First-principles data

1. NaCl-type ThGe(100)/monoclinic NbAs<sub>2</sub>(10-1): r2SCAN+rVV10 ideal work of separation (W<sub>sep</sub>) 1.50 J/m², shortest interatomic distance across the interface 2.40 angstrom, contact potential -1.19 eV
2. GaMn<sub>4</sub>N<sub>2</sub>Zn (P-6m2): r²SCAN shear modulus of elasticity 69.3 GPa, elastic modulus (E) 164 GPa, lateral contraction ratio ν 0.18, density ρ 6.69 g/cm³, bulk modulus 84.9 GPa, universal elastic anisotropy (A<sub>U</sub>) 0.04
3. BHfNiRu<sub>2</sub> (P4/mmm): r²SCAN avg. Bader vol. (Hf) 12.7 Å3, avg. Bader vol. (Ni) 12.1 Å3, avg. Bader vol. (Ru) 16.8 Å3, avg. Bader vol. (B) 6.7 Å3
4. AsInNi<sub>6</sub> (P4/mmm): r²SCAN avg. Bader vol. (Ni) 11.2 Å3, avg. Bader vol. (In) 14.0 Å3, avg. Bader vol. (As) 13.8 Å3
5. SiTi<sub>2</sub>Zn<sub>3</sub> (P4/mmm): r²SCAN (remark: the magnetic order is undecided) largest atomic magnetic moment 0.50 μ_B, μ<sub>0M</sub> 0.06 T, absolute spin polarisation at the Fermi level 12 %, energy of the lowest non-ferromagnetic order relative to the ferromagnetic state -1 meV per magnetic atom
6. Cr<sub>3</sub>Mg<sub>2</sub>ScSe<sub>8</sub> (R-3m), T/K = 600: r²SCAN median free path of the heat carriers 64 nm, κ-weighted median phonon speed 2.4 km/s, median lifetime of heat-carrying phonons 19 ps
7. In<sub>2</sub>Pd<sub>6</sub>SbSn (Pmm2): PBEsol formation energy per atom -0.43 eV per atom
8. PtO2 (R-3m): r2SCAN+rVV10 energy spacing of the two uppermost valence bands 0.01 eV
9. Nb<sub>2</sub>P<sub>2</sub>Rb<sub>2</sub>S<sub>11</sub> (P2<sub>1</sub>/m): r2SCAN+rVV10 B/G 2.72, longitudinal wave velocity 3.10 km/s, shear wave velocity 1.54 km/s, Debye-averaged speed of sound 1.73 km/s, Debye temp. 175 K, lower limit of lattice thermal conductivity 0.40 W/m·K
10. Pd<sub>4</sub>Pt<sub>4</sub>Rh (I4/mmm): r2SCAN + SOC total spin magnetisation (μ₀M_spin) 0.40 T
11. TaMnCoAl (F-43m): HSE06 calculated energy gap 1.49 eV
12. Sr2Pd3Sn2 (C2/m): r²SCAN formation energy per atom -0.69 eV per atom
13. amorphous Sn68Al18In14 oxide: r2SCAN+rVV10 (remark: a learned potential made the glass) harmonic phonon specific heat at 500 K 0.477 J/g·K, harmonic phonon specific heat at 600 K 0.495 J/g·K
14. Hf<sub>2</sub>S<sub>2</sub>Se<sub>4</sub>Sn (C2): BEEF-vdW atomic volume 27.5 Å3/atom
15. CrV<sub>14</sub> (P4<sub>2</sub>/mnm): r²SCAN density of states at the Fermi level 0.71 per eV per atom
16. Mg2HfTiN4 (R-3m), (01-18) surface: r²SCAN surface ionization potential (IP) 4.24 eV
17. MgMoO<sub>6</sub>RaSr (F-43m): PBEsol formation energy per atom -2.67 eV per atom
18. hexagonal magnesium diboride: TPSS mean density of states in a window of roughly ±0.4 eV centred on E<sub>F</sub> 0.226 states/eV per atom
19. Nb2Al3 (Fdd2): r²SCAN σ<sub>abs</sub>/V for a small spherical nanoparticle in water at λ = 400–700 nm 13 μm²/μm³, σ<sub>abs</sub>/V for a small spherical nanoparticle in water at λ = 700–1350 nm 5.8 μm²/μm³
20. Cr3B7O13Cl (F-43c): r2SCAN+U largest spin magnetic moment in an atom-centered sphere 3.16 μ_B, splitting between spin-up and spin-down bands averaged over the top 1 eV of filled states 0.001 eV, average spin splitting within 1 eV above the conduction band minimum 0.00 eV, altermagnetic stabilisation energy, min E<sub>other</sub> − min E<sub>AM</sub> 3.2 meV per magnetic atom
21. AuIn<sub>4</sub>PtY<sub>2</sub> (Amm2): r²SCAN total DOS at the Fermi energy calculated with SOC 0.25 per eV per atom
22. CaF<sub>8</sub>LiPa (I-4): r2SCAN shifted to the HSE06 gap long-wavelength refractive index 1.53, high-frequency dielectric constant ε<sub>∞</sub> 2.35, real refractive index (589 nm) 1.55, birefringence Δn at long wavelengths 0.034, Δn(589 nm) 0.036, Abbe number 57
23. A15 IrV<sub>3</sub>, (100) surface, V-terminated, with V<sub>2</sub>Ir beneath and, on the other side, V<sub>2</sub>Ir-terminated, with V beneath: r²SCAN surface energy averaged over both terminations 3.17 J/m², mean tensile surface stress τ (in-plane average) 2.9 N/m
24. BaGaN (Cm): HSE06 max. abs. magnetic moment per N atom (within atomic spheres) 0.26 μ_B